Computed values

* FeTi7F24 in P-1: r2SCAN+U bulk modulus 14 GPa